{"compound": "Ti2TaNiPd2Ge3", "space_group": "Amm2", "method": "r2SCAN", "remark": "doubtful: it includes the strain energy of another functional's geometry", "mixing energy relative to Ti2TaPd3Ge3 and Ti2TaNi3Ge3 in the Amm2 structure [meV per atom]": 2.783}
{"compound": "Li5NCl2", "space_group": "R-3m", "method": "r2SCAN+rVV10", "cell volume per atom [Å3/atom]": 13.3}
{"compound": "Sc2InAlO6", "space_group": "R3", "system": "P = 4 GPa", "method": "r2SCAN", "static dielectric constant κ": 14.4}
{"compound": "PbTeO4", "space_group": "C2/c", "method": "a calculation of effective masses (r2SCAN on HSE06's structure, without spin-orbit coupling)", "lowest hole effective mass in any crystal direction [mₑ]": 1.28, "largest principal effective mass of holes [mₑ]": 7.84, "vertical energy spacing from the valence band edge to the next band below [eV]": 0.47, "smallest splitting between the lowest and next conduction bands near the conduction band minimum [eV]": 1.79, "smallest energy separation to the next band among states near the valence band maximum [eV]": 0.29}